Ti2Ge (No. 189), (11-21) surface plane by DFT (r2SCAN) (remark: on the second side of (11−21), with the saddle 1.02 eV below the gas) → dissociative adsorption barrier of gas-phase H2O (r2SCAN) 0.00 eV